Simulation summary

## LaSnSbO6 (P312)
HSE results
calculated band gap: 5.04 eV

## SrAs (P6̄2m, No. 189), gap: HSE06, wavelength: 589, thickness: 500
an independent-particle absorption spectrum (r²SCAN+rVV10, shifted to HSE06's gap) results
calculated blueshift of the optical absorption onset from the electronic band gap: 1.32 eV
index of refraction at 589 nm: 3.28
Δn at 589 nm: 1.303

## tetragonal InTlTe₂
GGA-PBEsol results
elastic stiffness constant C33: 62.34 GPa
elastic stiffness constant C44: 17.07 GPa
Hill-averaged Poisson ratio: 0.255
polycrystalline longitudinal sound velocity: 2.512 km/s
polycrystalline transverse sound velocity: 1.441 km/s
elastic-constant Debye temperature TD: 150.9 K
experiment: Debye temperature 148 K (TlSe type)

## CsAg2BaTe4 (I4mm), no spin
r²SCAN+rVV10 results
density ρ: 6.26 g/cm^3
E_coh: 3.30 eV atom⁻¹
electronic density of states at the Fermi level N(EF): 0.255 per eV per atom